| Compound | Symmetry | Method | Result |
|---|---|---|---|
| ZrSn2O6 | P-31m, no. 162 | LDA | cell volume V (Z = 1) 106.1 Å³ |
| RhSi2 | Fm-3m, no. 225 | PBE | unit cell volume 184.1 Å³; number of formula units Z 4 |